First-principles data

Task: estimate the r2SCAN+rVV10 result for TlAuSe (space group Cmcm).
Answer: total magnetic moment 0.00 μB/formula unit

Task: estimate the r2SCAN result for Y5Ta2O12 (space group C2/m).
Answer: net magnetic moment 0.00 μB/formula unit

Task: estimate the r2SCAN+U result for langasite-type Sr₃Fe₃TaSi₂O₁₄ (remark: the magnetic order is undecided).
Answer: total spin moment per formula unit 5.00 μB

Task: estimate the vdW-DF-C09 result for VSiCSn (space group R3m) (remark: another spin order may be lower).
Answer: magnetic moment 1.42 μB/formula unit